Computed values

With LDA, we obtain for orthorhombic Mn2B2Si (Cmmm) (-2.4% biaxial strain in the (001) plane) a lowest ω_opt(Γ) (< 0 if imaginary) of 196.1 cm^-1.
With PBEsol, we obtain for trigonal YScAu2Ge2 (P3m1) a lowest ω_opt(Γ) (< 0 if imaginary) of 70.64 cm^-1.
Calculations on tetragonal SrCaAl (P4/nmm) with PET-MAD-S 1.6 (machine-learned potential) yield a lowest ω_opt(Γ) (< 0 if imaginary) of 78.77 cm^-1.
With PBEsol, we obtain for orthorhombic Y6Zn3AlGa2 (Immm) (+2.4% uniaxial strain along [001]) a lowest ω_opt(Γ) (< 0 if imaginary) of 55.20 cm^-1.
Calculations on tetragonal SrZrO2Se (P4mm) with PET-OMAD-S (machine-learned potential) yield a lowest ω_opt(Γ) (< 0 if imaginary) of 104.1 cm^-1, a κ_l,avg (300 K) of 9.876 W m-1 K-1, a basal-plane (⊥ c) lattice thermal conductivity at T = 300 K of 11.77 W m-1 K-1, a lattice contribution to the c-axis thermal conductivity at 300 K of 6.091 W m-1 K-1 and a mean κ_lat of the monoisotopic crystal at T = 300 K of 10.05 W m-1 K-1.
With HSE06, we obtain for orthorhombic ThOF2 (Pmmn) a lowest ω_opt(Γ) (< 0 if imaginary) of 25.76 cm^-1.
With HSE06, we obtain for ZrSiGe2 (Pmm2) a lowest ω_opt(Γ) (< 0 if imaginary) of -94.18 cm^-1.
With PBEsol, we obtain for trigonal Cd3Hg3Se5Te (P3m1) (-1.5% biaxial strain in the (10-10) plane) a lowest ω_opt(Γ) (< 0 if imaginary) of 14.63 cm^-1.
Calculations on rhombohedral Ca4As2HBr (R-3m) with PET-OMAD-S (machine-learned potential) yield a lowest ω_opt(Γ) (< 0 if imaginary) of 51.94 cm^-1.
With PBEsol, we obtain for MgZn2S2Se (I-4m2) (+0.75% shear strain between [110] and [001]) a lowest ω_opt(Γ) (< 0 if imaginary) of 72.01 cm^-1, a κ_l,avg (300 K) of 12.04 W m-1 K-1, a basal-plane (⊥ c) lattice thermal conductivity at T = 300 K of 13.38 W m-1 K-1 and a mean κ_lat of the monoisotopic crystal at T = 300 K of 12.42 W m-1 K-1.
Calculations on orthorhombic B2S3 (Cmc21) (+0.5% uniaxial strain along [100]) with PBEsol yield a lowest ω_opt(Γ) (< 0 if imaginary) of 154.1 cm^-1, a one-third of the trace of the high-frequency dielectric tensor of 7.525 and a long-wavelength index of refraction (isotropic average) of 2.743.
Calculations on orthorhombic Zn2AlNO2 (Cmc21) with PET-OMat-S (machine-learned potential) yield a lowest ω_opt(Γ) (< 0 if imaginary) of 109.1 cm^-1, a κ_l,avg (300 K) of 19.82 W m-1 K-1 and a mean κ_lat of the monoisotopic crystal at T = 300 K of 20.96 W m-1 K-1.
Calculations on α-rhombohedral B (+2.25% uniaxial strain along [11-20]) with r²SCAN yield a lowest ω_opt(Γ) (< 0 if imaginary) of 485.5 cm^-1, a one-third of the trace of the high-frequency dielectric tensor of 9.018 and a long-wavelength index of refraction (isotropic average) of 3.003. When unstrained B (beta-rhombohedral, R-3m) is measured, the electronic permittivity is 8.4 (polycrystal, short-wavelength side of the 21 um absorption band). When unstrained B (β-rhombohedral, R-3m) is measured, the refractive index is 3.3 (at 500 nm).
Calculations on monoclinic Al3PAsSb (Cm) (+2.25% shear strain between [010] and [001]) with PBEsol yield a lowest ω_opt(Γ) (< 0 if imaginary) of 46.34 cm^-1.
With PBEsol, we obtain for trigonal InGa2Al3Sb6 (P3m1) (at 1 GPa) a lowest ω_opt(Γ) (< 0 if imaginary) of 26.02 cm^-1.
With HSE06, we obtain for orthorhombic WPt2Cu (Pmmm) a lowest ω_opt(Γ) (< 0 if imaginary) of 99.45 cm^-1.